1. SiS in Cmc2_1: r2SCAN+rVV10 effective mass of electrons 0.32 m₀
2. LaCaF5 in C2/c: r2SCAN (remark: has imaginary modes; without LO-TO splitting) highest-frequency Γ mode without LO–TO splitting 432 cm^-1
3. Al2InNAs2 in Imm2, (100) biaxial strain, ε = -1.5%: PBEsol lowest ω_opt(Γ) (< 0 if imaginary) 90.86 cm^-1
4. SnSi3CGe3 in Pmm2: SCAN average volume per atom 19.7 A^3/atom